Calculated properties

## trigonal ZrTe2 (0001) on hexagonal BeO (10-10)
r²SCAN+rVV10 with HSE06 band edges results
remark: this method failed a lab check: a barrier's change between two metals on one substrate
Schottky barrier to the conduction band: 6.03 eV
Schottky barrier to the valence band: 3.57 eV

## ZnO (0001)–GdB6 interface
r²SCAN with HSE06 band edges results
remark: this method failed its lab check; 4f levels left out
Schottky barrier to the conduction band: -1.18 eV
Schottky barrier to the valence band: 3.68 eV

## orthorhombic YGe (001) on orthorhombic InGaN2 (010) [wurtzite (10-10)]
r²SCAN+rVV10 with HSE06 band edges results
remark: this method failed a lab check: a barrier's change between two metals on one substrate
Schottky barrier to the conduction band: -0.17 eV
Schottky barrier to the valence band: 1.77 eV

## tetragonal Mo5Si3 (110) on rhombohedral MgAl2Se4 (0001)
r²SCAN+rVV10 with HSE06 band edges results
remark: this method failed a lab check: a barrier's change between two metals on one substrate
Schottky barrier to the conduction band: 0.26 eV
Schottky barrier to the valence band: 1.70 eV

## tetragonal MoO2 (101) on cubic AlAs (110)
r²SCAN+rVV10 with HSE06 band edges results
remark: this method failed a lab check: a barrier's change between two metals on one substrate
Schottky barrier to the conduction band: 1.27 eV
Schottky barrier to the valence band: 0.71 eV

## W (100) [Im-3m] on rhombohedral Ba3Nb2O8 (01-12)
r²SCAN+rVV10 with HSE06 band edges results
remark: this method failed a lab check: a barrier's change between two metals on one substrate
Schottky barrier to the conduction band: 1.93 eV
Schottky barrier to the valence band: 4.26 eV

## hexagonal YSi2 (11-20) on orthorhombic Sr3GeO (100)
r²SCAN+rVV10 with HSE06 band edges results
remark: this method failed a lab check: a barrier's change between two metals on one substrate
Schottky barrier to the conduction band: 0.846 eV
Schottky barrier to the valence band: -0.188 eV

## hydrogen interstitial at the TiN(001)/Si(001) interface, 1.35×10¹⁴ per cm²
hybrid DFT (HSE06) results
remark: an idealized interface; the same calculation in r2SCAN failed its lab check
barrier height for electrons (ΦB,n): 0.65 eV
Schottky barrier height for holes: 0.50 eV

## Y3Si5 on Ga2AsSb(001)
r²SCAN with HSE06 band edges results
remark: this method failed a lab check: a barrier's change between two contacts on one III–V crystal; this method failed a lab check: a barrier's change between two nitrides or other such compounds on Si or Ge
Schottky barrier to the conduction band: -0.24 eV
Schottky barrier to the valence band: 0.65 eV

## cubic TmMg (110) on tetragonal Ga2Te5 (121)
r²SCAN+rVV10 with HSE06 band edges results
remark: this method failed a lab check: a barrier's change between two metals on one substrate; 4f levels left out
Schottky barrier to the conduction band: 0.675 eV
Schottky barrier to the valence band: 0.821 eV

## 1L-SnS2 on an As (0001) electrode
r²SCAN+rVV10 with HSE06 band edges results
remark: this method failed a lab check: a barrier's change between two contacts, against spectra
Schottky barrier to the conduction band: 0.194 eV
Schottky barrier to the valence band: 2.27 eV

## cubic CuAu3 (110) on cubic ZnSe (110)
r²SCAN+rVV10 with HSE06 band edges results
remark: this method failed a lab check: a barrier's change between two metals on one substrate
Schottky barrier to the conduction band: 1.08 eV
Schottky barrier to the valence band: 1.26 eV